Computed values

MgPd6BBi (P4/nmm) by PBEsol, quasi-harmonic to first order => mean linear thermal expansivity at 300 K calculated with the PBEsol functional 12.2 ×10⁻⁶ K⁻¹, mean linear CTE (300–1000 K, PBEsol) 12.8 ×10⁻⁶ K⁻¹, thermodynamic Gruneisen parameter γ_th from PBEsol at T = 300 K 2.16, α_V B_T (300 K, PBEsol) 5.49 MPa/K
CrSrO4 (No. 180) by PBEsol, quasi-harmonic to first order => mean linear thermal expansivity at 300 K calculated with the PBEsol functional 8.4 ×10⁻⁶ K⁻¹, mean linear CTE (300–1000 K, PBEsol) 9.4 ×10⁻⁶ K⁻¹, thermodynamic Gruneisen parameter γ_th from PBEsol at T = 300 K 0.72
BeCd3S4 (No. 121) by PBEsol, quasi-harmonic to first order => mean linear thermal expansivity at 300 K calculated with the PBEsol functional 5.6 ×10⁻⁶ K⁻¹, mean linear CTE (300–1000 K, PBEsol) 6.7 ×10⁻⁶ K⁻¹, thermodynamic Gruneisen parameter γ_th from PBEsol at T = 300 K 0.67, α_V B_T (300 K, PBEsol) 1.13 MPa/K
ZrP (No. 225) by PBEsol, quasi-harmonic to first order => mean linear thermal expansivity at 300 K calculated with the PBEsol functional 8.5 ×10⁻⁶ K⁻¹, mean linear CTE (300–1000 K, PBEsol) 9.3 ×10⁻⁶ K⁻¹, thermodynamic Gruneisen parameter γ_th from PBEsol at T = 300 K 1.77